Calculated properties

- In5Zn3Sr2 (space group Ibam, no. 72): DFT (r2SCAN) volume 24.8 Å³ per atom
- Ga3Rh2Fe (space group P4/mmm, no. 123): DFT (r2SCAN) volume 12.9 Å³ per atom
- MnRu5Al6 (space group Cmmm): DFT (r2SCAN) volume 13.4 Å³ per atom
- Sr2Cu2MgO2Se2 (space group I4/mmm), at 8 GPa: PET-OMat-S (machine-learned potential) volume 15.6 Å³ per atom
- Bi6Al2Ca5 (space group Pbam, no. 55): DFT (r2SCAN) volume 31.0 Å³ per atom
- Sn6Ag3Ba2 (space group P-62m, no. 189): DFT (r2SCAN) volume 28.4 Å³ per atom
- ordered Cd0.5Zn0.5S0.625Se0.375 (space group P3m1, no. 156): PET-MAD-S 1.6 (machine-learned potential) volume 23.6 Å³ per atom
- InLuB2O6 (space group R-3, no. 148): DFT (LDA) volume 10.5 Å³ per atom